Ca2PdPtZn (Imm2) | DFT (r2SCAN) | energy above the hull (EAH) 0.0 meV atom⁻¹ | cohesive energy 3.92 eV per atom | density of states at the Fermi energy 0.40 per eV per atom | unrenormalised electronic heat capacity coefficient 4.70 mJ/(mol K²) | density 7.07 g/cm³ | SOC-corrected formation energy -0.816 eV per atom